Computed values

Within r2SCAN+rVV10, Mg3Cd2HgS6 in P3m1 is found to have a unit-cell volume of 286.4 Å³, a number of formula units Z of 1 and a volume per atom of 23.87 Å³.